| Formula | Space group | Case | Method | Remark | Result |
|---|---|---|---|---|---|
| LiNi | Pm-3m | - | GW (G0W0@PBEsol) | - | electronic density of states near the Fermi level (within about 0.2 eV) 1.337 states/eV per atom; average band velocity magnitude at E_F 2.861 10⁵ m/s |
| PtPdSr6Ba4 | C2/m | - | WC | - | calculated bandgap 0.00 eV |
| Ga2Ge2O7 | C2/m | holes | HSE06+SOC | - | thermopower at 300 K for a doping level of 1e+18 cm⁻³ 692 μV/K; thermopower at 300 K for a doping level of 1e+19 cm⁻³ 495 μV/K; thermopower at 300 K for a doping level of 1e+20 cm⁻³ 303 μV/K; thermopower at 300 K for a doping level of 1e+21 cm⁻³ 151 μV/K |
| Y2Rh2Sb | Immm | - | r2SCAN | metallic, and in good metals electrons carry most of the heat | Wiedemann–Franz estimate of κ_e at T = 300 K 22 W/mK; B/G 3.36; compressional wave velocity 4.56 km/s; transverse sound velocity 2.10 km/s; mean acoustic wave velocity 2.37 km/s; Debye temperature 255 K; minimal lattice thermal conductivity (k_min) 0.64 W/mK |
| MoTa3C2 | P3m1 | neutral V_Ta (site 2 of 3), supercell of 24 atoms | MS0 | - | electronic density of states near the Fermi level (within about 0.4 eV) 0.444 states/eV per atom |
| AlRhY2 | P21/m | - | r2SCAN | - | L* value 79; colour parameter a* 2; CIELAB b* 8; CIELAB chroma C* 9 |
| CeRuS3 | Pnma | - | r2SCAN | - | calculated bandgap 0.37 eV |
| TiK2F4Cl2 | C2/m | - | HSE06 | - | atomic volume 20.3 A^3/atom |
| IrRhHf2As2 | Pm | V_Ir, Wyckoff position 1b at (0.69, 0.5, 0.56), most favourable chemical potential limit for the defect | r2SCAN with HSE06 band edges | - | defect formation energy with E_F halfway between the VBM and CBM 0.96 eV |
| AgCuCr4Se8 | F-43m | - | r2SCAN | - | K_0 75 GPa |
| tetragonal ZnCN2 (100) grown on monoclinic MnPS3 (001) | - | - | r2SCAN+rVV10 | - | work of separation W_sep 0.29 J m⁻²; minimum interfacial distance 2.52 Å; dipole-induced potential shift at the interface 0.90 eV |
| BiInAu2 | P4/mmm | - | PET-MAD-S 1.6 (machine-learned potential) | - | elastic stiffness c44 2.22 GPa; Poisson's ratio (Hill) 0.427 |
| Ir11Zn6B6 | Pmmm | - | r2SCAN | - | real permittivity ε′ at 633 nm 5.4; imaginary part of the dielectric constant at a wavelength of 633 nm 19 |
| Ta2Lu4ScYO14 | C2/m | - | r2SCAN | - | density ρ 8.547 g/cm³; average distance from each atom to its closest neighbor 2.063 Å; lattice parameter along the a axis 10.30 Å; b 7.321 Å; lattice parameter c 7.317 Å; β (conventional cell) 90.29 deg |
| W4Mo | I4/m | neutral W-on-Mo antisite, 25-atom cell, W-rich | PET-OMat-S (machine-learned potential) | - | E_form 0.00 eV |
| GaMn4Nb | F-43m | - | r2SCAN | - | stiffness matrix element C11 199 GPa; stiffness matrix element C12 74.1 GPa; stiffness matrix element C44 84.9 GPa |
| MnPd3Cu4 | Immm | - | r2SCAN | - | stiffness matrix element C11 202 GPa; stiffness matrix element C12 136 GPa; stiffness matrix element C13 143 GPa; stiffness matrix element C22 214 GPa; stiffness matrix element C23 137 GPa; stiffness matrix element C33 206 GPa |
| Zn2SiO4-II | - | Si_Zn | DD-RSH-CAM | further charges may be stable | transition level ε(+2/0) measured from the VBM 6.19 eV; transition level ε(+2/0) measured down from the CBM 0.62 eV |
| melt-quenched amorphous B25P10.7O64.3 | - | - | r2SCAN+rVV10 | a learned potential made the glass | harmonic c_V at 500 K 1.11 J/(g K); harmonic c_V at 600 K 1.20 J/(g K) |
| C8H10ClNO3 | P-1 | - | HSE06 | - | calculated min. direct gap 3.78 eV; calculated electronic band gap E_g with SOC included 3.74 eV |
| AuAsO4 | C2/c | - | r2SCAN+D3(BJ) | - | electron band mass 1.93 m_0 |
| CoCu3 | Pmmm | - | SevenNet-0 (machine-learned potential) | - | ΔE_f 0.12 eV/atom |
| Cs2AsCl5 | I4mm | - | M06-SX | - | calculated minimum direct band gap 4.660 eV |
| Fe2TaTi | Fm-3m | - | r2SCAN | - | interband imaginary permittivity ε″ at 0.5 eV 16; interband imaginary permittivity ε″ at 0.75 eV 17; interband imaginary permittivity ε″ at 1 eV 21; interband imaginary permittivity ε″ at 1.25 eV 24; interband imaginary permittivity ε″ at 1.5 eV 26; interband imaginary permittivity ε″ at 2 eV 26 |